Calculated properties

cadmium selenate [Cmcm] | PET-OMat-S (machine-learned potential) | cell volume V 367.0 Å³ | number of formula units Z 4
Re3Mn3In2C2 [P4mm] | SevenNet-l3i5 (machine-learned potential) (remark: not the ground state) | cell volume V (10 atoms) 135.7 Å³
CuBe2GaTe4 [I-4] | r2SCAN | cell volume V 397.3 Å³ | number of atoms in the cell 16
SrCaTa2O6 [I-42m] | PBEsol | cell volume V 251.7 Å³ | number of formula units Z 2
PtTi15O32 [P-4m2] | r2SCAN | cell volume V 550.1 Å³ | number of atoms in the cell 48 | volume per atom 11.46 Å³
Ta3Hf4 [I4/mmm] | r2SCAN | cell volume V (Z = 2) 285.4 Å³
Sc4P3S [Cmmm] | BEEF-vdW | cell volume V (16 atoms) 297.3 Å³ | volume per atom 18.58 Å³
LuZr8 [P6/mmm] | r2SCAN | cell volume V (9 atoms) 211.9 Å³
Fe5NiIr6 [Cmmm] | r2SCAN | cell volume V 317.3 Å³ | number of formula units Z 2
Sc3CoNiPt [I4/mmm] | BEEF-vdW | cell volume V 398.6 Å³ | number of formula units Z 4 | volume per atom 16.61 Å³
PbPaBr6 [R-3] | r2SCAN+rVV10 | cell volume V (hexagonal axes) 840.0 Å³ | number of atoms in the cell 24
FeNi8B2 [C2/m] | r2SCAN | cell volume V 217.8 Å³ | number of formula units Z 2
hexagonal FeInO3 [P63/mmc] | r2SCAN+rVV10 | cell volume V (Z = 2) 116.4 Å³
BaLa2SnTe2 [P-3m1] | r2SCAN | cell volume V 229.0 Å³ | number of atoms in the cell 6
ordered AlTe0.5S0.5 [P4/mmm] | r2SCAN | cell volume V 85.82 Å³ | number of atoms in the cell 4
Ge7C [P-43m] | PBE | cell volume V 164.4 Å³ | number of atoms in the cell 8